Simulation summary

compound, symmetry, theory, result
hexagonal La₂GaSn₂Ge, P6̄m2, r2SCAN, cell volume (6 atoms) 161.3 Å³
monoclinic Cs₂WBr₄Cl₂, C2/m, r²SCAN+U+rVV10, conventional cell volume (18 atoms) 581.0 Å³
cubic LiScPdNi, F4̄3m, LDA, cell volume 220.4 Å³; number of atoms in the cell 16
Na2GaH5, I-42d, r2SCAN, unit-cell volume 450.6 Å³; number of formula units Z 4
V2WMoSe8, P-6m2, rev-vdW-DF2, cell volume (12 atoms) 243.6 Å³
hexagonal ordered W₀.₈Mo₀.₂N, P6̄m2, r2SCAN, volume of the unit cell (10 atoms) 102.3 Å³
cubic Ca₂TiBiO₆, Fm3̄m, LDA, unit-cell volume (40 atoms) 528.9 Å³
orthorhombic Ca₃O(CO₄), Cmcm, r2SCAN, unit cell volume 410.0 Å³; number of atoms in the cell 36; volume per atom 11.39 Å³
monoclinic Zr₂IrAs, P2₁/m, r2SCAN, volume of the conventional unit cell 153.2 Å³; number of formula units Z 2; volume per atom 19.15 Å³
tetragonal HgZrPd, P4/nmm, SevenNet-l3i5 (machine-learned potential), unit cell volume (Z = 2) 123.9 Å³
tetragonal PbZr₂O₂, I4/mmm, HSE06, conventional cell volume (Z = 2) 161.3 Å³
W4Se5O3, Cm, rev-vdW-DF2, conventional cell volume (24 atoms) 420.4 Å³
2H-CuInO₂, -, PET-OMAD-S+D3(BJ) (machine-learned potential), volume of the unit cell 107.1 Å³; number of atoms in the cell 8
trigonal CoAu₂Ga₂, P3m1, OFR2, conventional cell volume 81.04 Å³; number of atoms in the cell 5; volume per atom 16.21 Å³
monoclinic InGa₃As₄, Cm, PBEsol, volume of the conventional unit cell 383.9 Å³; number of formula units Z 2
tetragonal MgLi₂SiTe₄, I4̄2m, PBEsol, cell volume (Z = 2) 474.2 Å³
tetragonal Ti₂Rh₄Ni₂B, I4/mmm, PET-OMat-S (machine-learned potential), unit-cell volume 231.6 Å³; number of atoms in the cell 18
cubic HfSi, Fm3̄m, MS-PBEl, unit cell volume (Z = 4) 151.9 Å³; volume per atom 18.99 Å³
orthorhombic TlInI₂, Amm2, HSE06+D3, unit-cell volume (8 atoms) 287.8 Å³
hexagonal SnGe, P6₃mc, r2SCAN, cell volume V 114.9 Å³; number of formula units Z 2
monoclinic Mg₆SSe₅, Cm, PET-OMAD-S (machine-learned potential), cell volume V (Z = 2) 612.4 Å³
orthorhombic AgCd₂BS₄, Pmn2₁, r2SCAN, cell volume V (16 atoms) 330.2 Å³
LaAlOTe2, Pca21, PBEsol, unit cell volume 487.3 Å³; number of formula units Z 4; volume per atom 24.37 Å³
hexagonal ScLiO₂, P6₃/mmc, MACE-MPA-0 (machine-learned potential), cell volume V (Z = 2) 102.6 Å³